Calculated properties

At the r²SCAN level, Fe8Co2Al9Si (P4/m) shows a net moment per formula unit of 0.00 μB.